DFT (PBEsol) predicts that ordered InAs0.2Sb0.8 (R3m) has a unit cell volume (hexagonal axes, 30 atoms) of 1001 Å³.
DFT (PBEsol) gives ZrIr2Ga (I4/mmm) a unit cell volume of 124.4 Å³, a number of formula units Z of 2 and a volume per atom of 15.55 Å³.
r2SCAN meta-GGA gives Fe3GaB4 (Pmmm) a unit cell volume of 68.64 Å³ and a number of formula units Z of 1.
SevenNet-l3i5 (machine-learned potential) predicts that Cr2B3 (Cmcm) has a unit cell volume (Z = 4) of 157.3 Å³ and a volume per atom of 7.865 Å³.